DFT results

Task: estimate the r2SCAN result for Nb3Zn3N in Fd-3m.
Answer: energy above the convex hull 0.0 meV atom⁻¹, energy of cohesion 4.68 eV atom⁻¹, density of states at the Fermi level 0.58 per eV per atom, band-structure Sommerfeld coefficient γ_band 9.52 mJ/(mol K²) and mass density 8.28 g cm⁻³

Q: What does r²SCAN+rVV10 give for La₂RhBi₄ in P4̄m2, tetragonal?
A: The energy above the convex hull is 80 meV atom⁻¹, the energy of cohesion is 4.26 eV atom⁻¹, the density of states at the Fermi level is 0.82 per eV per atom, the band-structure Sommerfeld coefficient γ_band is 13.58 mJ/(mol K²), the mass density is 9.59 g cm⁻³ and the ΔEf with SOC is -0.765 eV atom⁻¹.

Q: What does r2SCAN give for Y₂Al in I4/mmm, tetragonal?
A: The energy above the convex hull is 55 meV atom⁻¹, the energy of cohesion is 4.22 eV atom⁻¹, the density of states at the Fermi level is 0.72 per eV per atom, the band-structure Sommerfeld coefficient γ_band is 5.10 mJ/(mol K²) and the mass density is 4.19 g cm⁻³.
In the lab, Y2Al (Pnma) shows a density of 4.344 g/cm³ (X-ray density).

Task: estimate the r2SCAN result for Pd₂InTe in P2₁/c, monoclinic.
Answer: energy above the convex hull 9 meV atom⁻¹, energy of cohesion 3.70 eV atom⁻¹, density of states at the Fermi level 0.28 per eV per atom, band-structure Sommerfeld coefficient γ_band 2.68 mJ/(mol K²), mass density 9.01 g cm⁻³ and ΔEf with SOC -0.478 eV atom⁻¹

Q: What does r2SCAN give for Ni₃Pd₂ in R3̄m, rhombohedral?
A: The energy above the convex hull is 77 meV atom⁻¹, the energy of cohesion is 4.37 eV atom⁻¹, the density of states at the Fermi level is 0.77 per eV per atom, the band-structure Sommerfeld coefficient γ_band is 9.00 mJ/(mol K²) and the mass density is 10.22 g cm⁻³.

Q: What does r2SCAN give for CaPtAl₁₁ in C2/m, monoclinic?
A: The energy above the convex hull is 88 meV atom⁻¹, the energy of cohesion is 3.89 eV atom⁻¹, the density of states at the Fermi level is 0.37 per eV per atom, the band-structure Sommerfeld coefficient γ_band is 11.3 mJ/(mol K²), the mass density is 3.97 g cm⁻³ and the ΔEf with SOC is -0.249 eV atom⁻¹.

Task: estimate the r2SCAN result for Li₃TbBi₂ in P3̄m1, trigonal (remark: 4f levels left out).
Answer: energy above the convex hull 0.0 meV atom⁻¹, density of states at the Fermi level 0.02 per eV per atom, band-structure Sommerfeld coefficient γ_band 0.30 mJ/(mol K²), mass density 7.28 g cm⁻³ and ΔEf with SOC -0.789 eV atom⁻¹

Task: estimate the r²SCAN+rVV10 result for Ba2PtSb2 in C2/m.
Answer: energy above the convex hull 30 meV atom⁻¹, energy of cohesion 4.34 eV atom⁻¹, density of states at the Fermi level 0.38 per eV per atom, band-structure Sommerfeld coefficient γ_band 4.50 mJ/(mol K²), mass density 7.12 g cm⁻³ and ΔEf with SOC -1.096 eV atom⁻¹

Q: What does r2SCAN give for Y₁₆Mg₃Rh₄Al in R3m, rhombohedral?
A: The energy above the convex hull is 0.0 meV atom⁻¹, the energy of cohesion is 4.45 eV atom⁻¹, the density of states at the Fermi level is 0.73 per eV per atom, the band-structure Sommerfeld coefficient γ_band is 41.3 mJ/(mol K²) and the mass density is 4.97 g cm⁻³.

Task: estimate the r²SCAN+rVV10 result for SrAg₂Sb₂ in I4/mmm, tetragonal.
Answer: energy above the convex hull 66 meV atom⁻¹, energy of cohesion 3.23 eV atom⁻¹, density of states at the Fermi level 0.43 per eV per atom, band-structure Sommerfeld coefficient γ_band 5.10 mJ/(mol K²), mass density 6.97 g cm⁻³ and ΔEf with SOC -0.455 eV atom⁻¹

Task: estimate the r²SCAN+rVV10 result for Ca₂AgAuSb₂ in Pm, monoclinic.
Answer: energy above the convex hull 43 meV atom⁻¹, energy of cohesion 3.65 eV atom⁻¹, density of states at the Fermi level 0.01 per eV per atom, band-structure Sommerfeld coefficient γ_band 0.12 mJ/(mol K²), mass density 6.80 g cm⁻³ and ΔEf with SOC -0.817 eV atom⁻¹

Task: estimate the r²SCAN+rVV10 result for La₆NiBi₂ in P6̄2m, hexagonal.
Answer: energy above the convex hull 40 meV atom⁻¹, energy of cohesion 4.58 eV atom⁻¹, density of states at the Fermi level 0.77 per eV per atom, band-structure Sommerfeld coefficient γ_band 16.38 mJ/(mol K²), mass density 7.61 g cm⁻³ and ΔEf with SOC -0.640 eV atom⁻¹

Task: estimate the r2SCAN result for Hf₂ZnIn in P4/mmm, tetragonal.
Answer: energy above the convex hull 51 meV atom⁻¹, energy of cohesion 4.36 eV atom⁻¹, density of states at the Fermi level 0.79 per eV per atom, band-structure Sommerfeld coefficient γ_band 7.44 mJ/(mol K²), mass density 11.43 g cm⁻³ and ΔEf with SOC -0.215 eV atom⁻¹

Q: What does r2SCAN give for Zr₃Rh₂Pd in P4/mmm, tetragonal?
A: The energy above the convex hull is 82 meV atom⁻¹, the energy of cohesion is 6.07 eV atom⁻¹, the density of states at the Fermi level is 0.91 per eV per atom, the band-structure Sommerfeld coefficient γ_band is 12.90 mJ/(mol K²) and the mass density is 9.02 g cm⁻³.

Q: What does r2SCAN give for half-Heusler MgCuBi in F-43m?
A: The energy above the convex hull is 29 meV atom⁻¹, the energy of cohesion is 2.78 eV atom⁻¹, the density of states at the Fermi level is 0.15 per eV per atom, the band-structure Sommerfeld coefficient γ_band is 1.05 mJ/(mol K²), the mass density is 7.66 g cm⁻³ and the ΔEf with SOC is -0.120 eV atom⁻¹.

Task: estimate the r2SCAN result for ErNiGe₃ in Cmmm, orthorhombic.
Answer: energy above the convex hull 0.0 meV atom⁻¹, density of states at the Fermi level 0.25 per eV per atom, band-structure Sommerfeld coefficient γ_band 2.90 mJ/(mol K²) and mass density 8.41 g cm⁻³

Q: What does r2SCAN give for Sr2AuO3 in Immm?
A: The energy above the convex hull is 81 meV atom⁻¹, the energy of cohesion is 4.67 eV atom⁻¹, the density of states at the Fermi level is 0.07 per eV per atom, the band-structure Sommerfeld coefficient γ_band is 1.02 mJ/(mol K²), the mass density is 7.27 g cm⁻³ and the ΔEf with SOC is -2.088 eV atom⁻¹.

Task: estimate the r2SCAN result for Eu2RhH7 in C2/c.
Answer: energy above the convex hull 0.0 meV atom⁻¹, energy of cohesion 3.23 eV atom⁻¹, density of states at the Fermi level 0.11 per eV per atom, band-structure Sommerfeld coefficient γ_band 2.5 mJ/(mol K²) and mass density 6.15 g cm⁻³

Q: What does r2SCAN give for Mg₄HfAg₅ in P4/mmm, tetragonal?
A: The energy above the convex hull is 43 meV atom⁻¹, the energy of cohesion is 2.90 eV atom⁻¹, the density of states at the Fermi level is 0.37 per eV per atom, the band-structure Sommerfeld coefficient γ_band is 8.6 mJ/(mol K²), the mass density is 7.40 g cm⁻³ and the ΔEf with SOC is -0.148 eV atom⁻¹.

Q: What does r2SCAN give for Y₂Rh₂Cu₁₅ in R3̄m, rhombohedral?
A: The energy above the convex hull is 37 meV atom⁻¹, the energy of cohesion is 4.24 eV atom⁻¹, the density of states at the Fermi level is 0.42 per eV per atom, the band-structure Sommerfeld coefficient γ_band is 18.8 mJ/(mol K²) and the mass density is 8.62 g cm⁻³.

Task: estimate the r2SCAN result for Zr₂PTe in R3m, rhombohedral.
Answer: energy above the convex hull 76 meV atom⁻¹, energy of cohesion 5.56 eV atom⁻¹, density of states at the Fermi level 0.52 per eV per atom, band-structure Sommerfeld coefficient γ_band 4.92 mJ/(mol K²), mass density 6.57 g cm⁻³ and ΔEf with SOC -1.294 eV atom⁻¹

Q: What does r2SCAN give for YCoC in P4₂/mmc, tetragonal?
A: The energy above the convex hull is 0.0 meV atom⁻¹, the energy of cohesion is 5.86 eV atom⁻¹, the density of states at the Fermi level is 0.24 per eV per atom, the band-structure Sommerfeld coefficient γ_band is 1.68 mJ/(mol K²) and the mass density is 5.79 g cm⁻³.
Experiment gives it a Sommerfeld coefficient of 14.01 mJ/(mol K²).

Task: estimate the r²SCAN+rVV10 result for Ba4N2Cl in R-3m.
Answer: energy above the convex hull 1 meV atom⁻¹, energy of cohesion 4.05 eV atom⁻¹, density of states at the Fermi level 0.30 per eV per atom, band-structure Sommerfeld coefficient γ_band 5.04 mJ/(mol K²) and mass density 4.77 g cm⁻³

Task: estimate the r2SCAN result for CuAg₃Au₂ in P1̄, triclinic.
Answer: energy above the convex hull 52 meV atom⁻¹, energy of cohesion 3.23 eV atom⁻¹, density of states at the Fermi level 0.26 per eV per atom, band-structure Sommerfeld coefficient γ_band 3.72 mJ/(mol K²), mass density 13.13 g cm⁻³ and ΔEf with SOC -0.011 eV atom⁻¹